Calculated properties

DFT (r2SCAN) gives CsC<sub>2</sub>O<sub>2</sub> (C2/m) (+2.4% uniaxial deformation along [010]) a wavenumber of the lowest-lying optical phonon at the Brillouin zone centre (negative if imaginary) of 53.26 1/cm, an ε<sub>∞</sub> (isotropic average) of 2.651 and a n<sub>avg</sub> (long-wavelength limit, mean over directions) of 1.628. DFT (PBEsol) predicts that FePtF<sub>6</sub> (R-3) has a wavenumber of the lowest-lying optical phonon at the Brillouin zone centre (negative if imaginary) of 110.5 1/cm. DFT (PBEsol) predicts that Sr3Mg2 (P4/mmm) has a wavenumber of the lowest-lying optical phonon at the Brillouin zone centre (negative if imaginary) of 36.56 1/cm. GFN1-xTB (tight binding) predicts that Pd<sub>7</sub>Cd (Fm-3m) (+2.4% strain along [110], no Poisson relaxation) has a wavenumber of the lowest-lying optical phonon at the Brillouin zone centre (negative if imaginary) of 58.85 1/cm. DFT-LDA gives SnCdS<sub>2</sub> (R-3m) (fixed SnHgS<sub>2</sub> cell) (remark: doubtful: it relaxed to a cell whose proportions differ from the given one's by over 8%) a wavenumber of the lowest-lying optical phonon at the Brillouin zone centre (negative if imaginary) of 20.12 1/cm. PET-OMat-S (machine-learned potential) predicts that ordered Mg<sub>0.5</sub>Hg<sub>0.5</sub>Se (P-4m2) (biaxial ε<sub>∥</sub> = +3.6%, (001) plane) has a wavenumber of the lowest-lying optical phonon at the Brillouin zone centre (negative if imaginary) of 44.30 1/cm, an orientation-averaged phonon thermal conductivity at 300 K of 1.766 W/mK, a phonon thermal conductivity κ<sub>ph</sub> in the plane normal to c at 300 K of 2.064 W/mK, a lattice thermal conductivity κ<sub>L</sub> along c at 300 K of 1.168 W/mK and an average κ<sub>L</sub> at 300 K (isotopically pure) of 1.784 W/mK. r2SCAN+D3(BJ) gives Zr<sub>4</sub>S<sub>2</sub>Se<sub>5</sub>Te (P3m1) a wavenumber of the lowest-lying optical phonon at the Brillouin zone centre (negative if imaginary) of 17.17 1/cm. rVV10 predicts that Au<sub>3</sub>SF<sub>2</sub> (Immm) (+1.6% uniaxial deformation along [100]) has a wavenumber of the lowest-lying optical phonon at the Brillouin zone centre (negative if imaginary) of -105.7 1/cm. DFT (r2SCAN) predicts that Hf<sub>3</sub>P<sub>4</sub> (R-3m) has a wavenumber of the lowest-lying optical phonon at the Brillouin zone centre (negative if imaginary) of -32.67 1/cm. PET-MAD-S 1.6 (machine-learned potential) predicts that MgPbF6 (Fm-3m) has a wavenumber of the lowest-lying optical phonon at the Brillouin zone centre (negative if imaginary) of -73.00 1/cm. BEEF-vdW gives rhombohedral graphite (C) (R-3m) (shear strain of +1.12% between the [1-100] and [11-20] directions) a wavenumber of the lowest-lying optical phonon at the Brillouin zone centre (negative if imaginary) of 859.7 1/cm. DFT (PBEsol) gives Ca<sub>2</sub>LaTaO<sub>6</sub> (C2/m) a wavenumber of the lowest-lying optical phonon at the Brillouin zone centre (negative if imaginary) of -41.25 1/cm, an ε<sub>∞</sub> (isotropic average) of 4.518 and a n<sub>avg</sub> (long-wavelength limit, mean over directions) of 2.126. r2SCAN+rVV10 predicts that CuSiSO<sub>2</sub> (Pmc2<sub>1</sub>) (under an applied pressure of 4 GPa) has a wavenumber of the lowest-lying optical phonon at the Brillouin zone centre (negative if imaginary) of 75.71 1/cm. DFT (PBEsol) gives PbTiO<sub>3</sub> (R3m) a wavenumber of the lowest-lying optical phonon at the Brillouin zone centre (negative if imaginary) of 54.69 1/cm, an ε<sub>∞</sub> (isotropic average) of 7.562, a n<sub>avg</sub> (long-wavelength limit, mean over directions) of 2.750 and an optical anisotropy Δn (n<sub>e</sub> − n<sub>o</sub>) of -0.162. In the lab, PbTiO3 (P4mm) shows an electronic permittivity of 6.25. In the lab, PbTiO3 (tetragonal, P4mm) shows a refractive index of 2.75 (at 589 nm). SevenNet-l3i5 (machine-learned potential) gives Zr<sub>2</sub>OF<sub>5</sub> (I4/mmm) a wavenumber of the lowest-lying optical phonon at the Brillouin zone centre (negative if imaginary) of 55.73 1/cm. DFT (PBEsol) gives La<sub>4</sub>Pd<sub>2</sub>Ag<sub>5</sub> (P2/m) a wavenumber of the lowest-lying optical phonon at the Brillouin zone centre (negative if imaginary) of 36.12 1/cm. DFT (r2SCAN) predicts that CaZnGe (P6<sub>3</sub>mc) (under an applied pressure of 0.5 GPa) (remark: doubtful: it relaxed to a cell whose proportions differ from the given one's by over 8%) has a wavenumber of the lowest-lying optical phonon at the Brillouin zone centre (negative if imaginary) of 61.88 1/cm. DFT (PBEsol) predicts that GaAlBiSb (Cc) (shear strain of +4.5% between the [001] and [010] directions) has a wavenumber of the lowest-lying optical phonon at the Brillouin zone centre (negative if imaginary) of 40.62 1/cm. DFT (PBEsol) predicts that La<sub>2</sub>PtCuAl<sub>4</sub> (Amm2) has a wavenumber of the lowest-lying optical phonon at the Brillouin zone centre (negative if imaginary) of 88.69 1/cm. PET-MAD-S 1.6 (machine-learned potential) predicts that Hf<sub>4</sub>GaAlN<sub>2</sub> (P-6m2) has a wavenumber of the lowest-lying optical phonon at the Brillouin zone centre (negative if imaginary) of 58.90 1/cm. DFT (r2SCAN) gives HfSi<sub>3</sub>C<sub>4</sub> (Amm2) (fixed TiSi<sub>3</sub>C<sub>4</sub> cell) a wavenumber of the lowest-lying optical phonon at the Brillouin zone centre (negative if imaginary) of 136.3 1/cm. DFT (PBEsol) predicts that MgO (R3m) (fixed ZnO cell) has a wavenumber of the lowest-lying optical phonon at the Brillouin zone centre (negative if imaginary) of 111.5 1/cm. DFT (r2SCAN) gives Au3Rb2KCs3Br3 (Cm) (lattice fixed to that of Cs3KRb2Au3Cl3) a wavenumber of the lowest-lying optical phonon at the Brillouin zone centre (negative if imaginary) of 27.90 1/cm, an ε<sub>∞</sub> (isotropic average) of 3.157 and a n<sub>avg</sub> (long-wavelength limit, mean over directions) of 1.777. EAM (force field) predicts that Zr3CuAu5Al3 (Imm2) has a wavenumber of the lowest-lying optical phonon at the Brillouin zone centre (negative if imaginary) of 27.90 1/cm.